Within r²SCAN+rVV10, Rb2Ag2SeS in Amm2 is found to have a distance to the next valence band of 0.01 eV. KSn(SO4)F in P-1 was studied in r²SCAN, where its bulk modulus equals 20 GPa. Within r²SCAN, Hf5Mn4Cu in P4/mmm is found to have a resistivity times mean free path along worst axis of 46.3 ×10⁻¹⁶ Ω m². Within rVV10, Ga6Se5S in Cm (remark: doubtful: it relaxed to a cell whose proportions differ from the given one's by over 8%) is found to have a bulk modulus of 32 GPa.